According to r²SCAN+U and HSE06, Ni2AlO2(BO3) in Pbam has a low-frequency dielectric constant of 8.4.